formula; theory; remark; excess volume relative to the pure elements [%]; energy of formation ΔEf [eV/atom]; signed distance to the convex hull of competing phases (negative if stable) [eV/atom]
Ni₃Sn₄ with 4/9 of the Ni sublattice occupied by Co and 5/12 of the Sn sublattice by Sb; r²SCAN; it fails the test of stability; -16.01; -0.1169; 0.0672